- cubic LiIn3F6 (space group Fm-3m, No. 225): r²SCAN electron band mass 0.54 m0
- rhombohedral ordered In0.25Ga0.75N (space group R3m, No. 160): GGA-PBEsol formation energy per atom -0.38 eV atom⁻¹
- CaCu2In (space group Pnma): r²SCAN density of states at the Fermi energy 0.30 per eV per atom
- orthorhombic ScPt (space group Cmcm, No. 63): r²SCAN real dielectric function ε1(633 nm) -6.4, ε″(633 nm) 17
- tetragonal RuPt5 (space group P4/mmm, No. 123), (203) face: r²SCAN work function Φ 5.25 eV
- trigonal ordered InP0.25As0.25Sb0.5 (space group P3m1, No. 156), (11-20) face, 11.0 Å film: MS0 (remark: doubtful: it includes the strain energy of another functional's geometry) surface energy γ 0.39 J/m2
- C8H6Cl4CuN4 (space group P21/c): r2SCAN+rVV10 bulk modulus K 18 GPa
- orthorhombic MnAlGeO5 (space group Pnnm, No. 58): r²SCAN mean-field critical temperature 281 K, lowest magnon velocity 7.6 km s⁻¹
- monoclinic NaVO(PO4) (space group P21/c, No. 14): r2SCAN+U bulk modulus K 100 GPa
- hexagonal W2GaC (space group P63/mmc, No. 194), at 6 GPa: r²SCAN lowest Γ-point phonon frequency excluding acoustic modes (imaginary reported as negative) 62.74 1/cm
- tetragonal ZrTa3C4 (space group I4/mmm, No. 139), (001) face: r²SCAN surface energy γ 1.68 J/m2
- IrAl5 (space group Pmmm), +0.8% biaxial strain in the (010) plane: r²SCAN lowest Γ-point phonon frequency excluding acoustic modes (imaginary reported as negative) 115.0 1/cm
- trigonal KCr2Cl6 (space group P-31m, No. 162): r2SCAN+U+rVV10 energy above the ground-state hull 41 meV per atom, ρ 2.54 g/cm³
- zincblende MgSe (space group F-43m, No. 216), Co on the Mg site (Co_Mg): r2SCAN+rVV10 with HSE06 band edges (remark: further charges may be stable) donor level (0/+) above Ev 0.47 eV, donor level (0/+) below Ec 3.20 eV, acceptor level (-/0) above Ev 3.21 eV, acceptor level (-/0) below Ec 0.45 eV
- Ca2Au3Al4Si2 (space group Cmmm): r²SCAN dNN(Si–Si) 2.40 Å, minimum Au–Si interatomic distance 2.44 Å, minimum Au–Al interatomic distance 2.58 Å, minimum Ca–Si interatomic distance 3.18 Å
- orthorhombic Y2FeO5 (space group Pnma, No. 62): r2SCAN+U elastic shear modulus 62.9 GPa, modulus of elasticity 165 GPa, lateral contraction ratio ν 0.32, ρ 4.93 g/cm³, bulk modulus (K) 149 GPa, universal anisotropy index A^U 0.13